When MgPtSc2O6 [R-3, no. 148] is calculated with r2SCAN, the cohesive energy including spin-orbit coupling is 5.84 eV/atom. When LaHfO2N [I212121, no. 24] is calculated with r2SCAN, the cohesive energy including spin-orbit coupling is 7.17 eV/atom. When FeTa2S6 [Cm, no. 8] is calculated with r2SCAN+rVV10, the cohesive energy including spin-orbit coupling is 5.28 eV/atom. When C14H10N2O4W [C2/c, no. 15] is calculated with r2SCAN+rVV10, the cohesive energy including spin-orbit coupling is 5.39 eV/atom.